tetragonal CdZnS2 in I-42d / HSEsol / total magnetic moment: 0.00 μB per formula unit
cubic BaCaRh4 in F-43m / DFT (PBE) / total magnetic moment: 0.00 μB per formula unit
tetragonal Li3NiGa2 in I41/amd / DFT (r2SCAN) / total magnetic moment: 0.00 μB per formula unit
monoclinic Cd5Be2O7 in C2 / DFT (r2SCAN) / total magnetic moment: 0.00 μB per formula unit
tetragonal PdCu2 in I4/mmm / DFT (r2SCAN) / total magnetic moment: 0.00 μB per formula unit
rhombohedral ScTi4CN4 in R-3m / DFT (r2SCAN) / total magnetic moment: 0.00 μB per formula unit
tetragonal HfTi2O6 in I41/amd / DFT (r2SCAN) / total magnetic moment: 0.00 μB per formula unit
cubic Li2Pt3Ge in P4332 / DFT (r2SCAN) / total magnetic moment: 0.00 μB per formula unit